DFT results

formula; symmetry; functional; first-step magnesium uptake by weight of starting material [%]
Lu₂Se; P6₃/mmc; DFT (r2SCAN); 6.6